DFT results

| formula | system | theory | zero phonon line (hole capture at charge +1) [eV] | relaxation energy (hole capture at charge +1) [eV] | mean phonon energy (hole capture at charge +1) [meV] | lower bound on the Huang Rhys factor (hole capture at charge +1) | classical barrier to nonradiative capture (hole capture at charge +1) [eV] | emission peak if radiative (hole capture at charge +1) [eV] |
|---|---|---|---|---|---|---|---|---|
| wolframite-type TaGaO4 | tantalum on the gallium site | DD-RSH-CAM | 5.00 | 0.97 | 88 | 11.0 | 4.19 | 4.03 |